formula & symmetry & case & method & remark & result \\
\hline
SrS2O6 & R3 & - & DD-r2SCANH & - & theoretical VBM–CBM gap 9.84 eV \\
Fe (110)/spinel-type MgGa₂O₄ (001) interface & - & - & r2SCAN+rVV10 & this method failed a lab check: a work of adhesion's change between two substrates & work of separation (WoS) 1.25 J/m2; Wad (capped at 2γ_metal) 1.25 J/m2; equilibrium wetting angle θeq 124 ° \\
Mn5Si2Al & I4/mmm & - & PBEsol+DMFT & - & largest local d moment surviving at long times in the paramagnet 2.238 Bohr magnetons; maximum equal-time d-shell moment 2.736 Bohr magnetons \\
C6Al2Cl10N2S4 & P-1 & - & rVV10 & - & lowest q = 0 optical phonon frequency ν_opt (minus sign if imaginary) 37.34 1/cm \\
GeSi₂S₆(111̄) slab & C2/c & terminated by S over S and SiS & DFT-r2SCAN & - & mean of the two principal surface stresses (tension positive) -0.5 N/m \\
lithium hexafluoroarsenate(V) & R3̄ & - & DFT-r2SCAN & - & linear pressure coefficient of Eg 69.4 meV/GPa; theoretical V(dE_g/dV) -1.40 eV; theoretical logarithmic volume derivative of the minimum direct bandgap -1.87 eV; bulk modulus of elasticity 20.2 GPa \\
Sr₇GeN₆ & Pbcn & Sb on the Ge site, in equilibrium with the host's decomposition products & r2SCAN with HSE06 band edges & - & charge-state +1 formation energy (EF at the VB maximum) 1.74 eV; charge-state 0 formation energy (EF at the VB maximum) 3.88 eV; charge-state -1 formation energy (EF at the VB maximum) 6.51 eV \\
Ba₂SeF₂ & Fddd & - & r2SCAN+rVV10 & - & shortest Ba–F distance 2.57 Å; shortest Ba–Se distance 3.21 Å \\